First-principles data

Na2Y8Au9 in I4/mmm by r2SCAN+rVV10 => unit cell volume 881.2 Å³, number of atoms in the cell 38
tetragonal Ga3CuLa in #119 by PBE+D3 => cell volume V (Z = 2) 189.8 Å³
monoclinic VNbO5 in #8 by r²SCAN => unit cell volume 183.5 Å³, number of formula units Z 2
trigonal BiLiCl6 in #149 by HSE => cell volume 210.3 Å³, number of formula units Z 1
orthorhombic PdSiTe in #29 by GGA-PBEsol => cell volume 235.3 Å³, number of formula units Z 4
triclinic ordered Bi2Zr0.75Ti1.25O7 in #1 by HSE => conventional cell volume (44 atoms) 601.9 Å³
La2Y2Pt3 in I213 by r²SCAN => cell volume V 713.4 Å³, number of formula units Z 4
tetragonal Mn2HfP2 in #139 by HSE => conventional cell volume (Z = 2) 127.1 Å³
orthorhombic ZnRh2Ta in #47 by optB86b-vdW => unit cell volume (4 atoms) 58.65 Å³
Sr2HfS4 in Pbca by r²SCAN => conventional cell volume 727.7 Å³, number of atoms in the cell 28, volume per atom 25.99 Å³
rhombohedral YAg2KCl6 in #148 by DFT-LDA => unit-cell volume (hexagonal axes) 813.2 Å³, number of formula units Z 3
monoclinic In2Li2GeSe6 in #9 by r2SCAN+rVV10 => conventional cell volume 1134 Å³, number of formula units Z 4
orthorhombic WIn2N4 in #51 by r²SCAN => unit cell volume 187.9 Å³, number of formula units Z 2
monoclinic V2K3SbO6 in #12 by PBE+U => cell volume (24 atoms) 335.3 Å³
Pb2SnSTeSe in Cm by r²SCAN => unit cell volume 723.0 Å³, number of atoms in the cell 24, volume per atom 30.12 Å³
monoclinic C10H10Br2N2Pd in #12 by rVV10 => unit cell volume 589.9 Å³, number of formula units Z 2
cubic In4CdAl3La4Mg4 in #215 by r²SCAN => unit cell volume (Z = 1) 406.7 Å³
willemite-II Si3N4 by AM05 => conventional cell volume (28 atoms) 270.4 Å³
PdPb2 in I4/mcm by r²SCAN => volume of the conventional unit cell 284.6 Å³, number of atoms in the cell 12
SrBi2S6 in P-31m by r²SCAN => conventional cell volume (9 atoms) 253.6 Å³
Ni in R-3m by r²SCAN => volume of the unit cell (hexagonal axes) 94.97 Å³, number of atoms in the cell 9
trigonal ordered ZrS1.5Te0.5 in #156 by HSE06+D3(BJ) => unit-cell volume 137.9 Å³, number of atoms in the cell 6
tetragonal PbPd5Sb in #123 by r²SCAN => conventional cell volume (7 atoms) 125.0 Å³
alpha-Al2SrO4 by revPBE => conventional cell volume 406.6 Å³, number of formula units Z 4